{"compound": "film of Ti (0001) on Al-terminated Ti2AlC (0001) (211 MAX type)", "method": "r2SCAN+rVV10", "film–substrate separation [Å]": 2.27}
{"compound": "CuZn(110) on Al2O3(01−12) (corundum structure)", "method": "r2SCAN+rVV10", "film–substrate separation [Å]": 2.16}
{"compound": "film of TiAl (101) on Zr-terminated CaZrO3 (010) (orthorhombic perovskite type)", "method": "r2SCAN+rVV10", "film–substrate separation [Å]": 1.05}
{"compound": "1L-antimonene supported on IrTe2", "method": "r2SCAN+rVV10", "vertical separation dz at the interface [Å]": 3.05, "ΔE_vac on adding the sheet [eV]": -0.777}
{"compound": "film of Au (111) on ZrO2 (110) (polar orthorhombic hafnia structure)", "method": "r2SCAN+rVV10", "film–substrate separation [Å]": 2.36}